Calculated properties

compound & space group & method & calculated VBM–CBM gap [eV] \\
\hline
Be2Cd3SSe4 & I-4m2 & GW (G0W0 from PBEsol) & 1.8 \\